Calculated properties

HgBiAs (mercury bismuth arsenide) (P3m1, no. 156) / r2SCAN+rVV10 / mean Bader basin volume (Hg) 28.6 Å³ / mean Bader basin volume (Bi) 28.2 Å³ / mean Bader basin volume (As) 25.4 Å³
afwillite (Ca3Si2O6(OH)2·2H2O) / DFT-r2SCAN / mean Bader basin volume (Ca) 12.0 Å³ / mean Bader basin volume (H) 1.5 Å³ / mean Bader basin volume (Si) 2.8 Å³ / mean Bader basin volume (O) 16.3 Å³
Ag-Ga-Sn compound Ag2Ga10Sn (Fmmm, no. 69) / DFT-r2SCAN / mean Bader basin volume (Ag) 18.6 Å³ / mean Bader basin volume (Ga) 18.4 Å³ / mean Bader basin volume (Sn) 27.5 Å³
Sr-Ca-Bi compound Sr3Ca4Bi4 (Immm, no. 71) / r2SCAN+rVV10 / mean Bader basin volume (Sr) 24.1 Å³ / mean Bader basin volume (Ca) 17.4 Å³ / mean Bader basin volume (Bi) 62.5 Å³
Zr-Ti-Cr compound ZrTiCr4 (F-43m, no. 216) / DFT-r2SCAN / mean Bader basin volume (Zr) 14.8 Å³ / mean Bader basin volume (Ti) 11.7 Å³ / mean Bader basin volume (Cr) 15.9 Å³
La2GaSi2 (lanthanum gallium silicide) (Immm, no. 71) / DFT-r2SCAN / mean Bader basin volume (La) 23.6 Å³ / mean Bader basin volume (Ga) 23.3 Å³ / mean Bader basin volume (Si) 24.1 Å³
La4Co3CrO12 (lanthanum cobalt chromium oxide) (P-1, no. 2) / r2SCAN+U / mean Bader basin volume (La) 16.8 Å³ / mean Bader basin volume (Co) 7.1 Å³ / mean Bader basin volume (Cr) 7.2 Å³ / mean Bader basin volume (O) 10.9 Å³
BaRh12P6 (R-3m) / DFT-r2SCAN / mean Bader basin volume (Ba) 26.1 Å³ / mean Bader basin volume (Rh) 15.9 Å³ / mean Bader basin volume (P) 12.8 Å³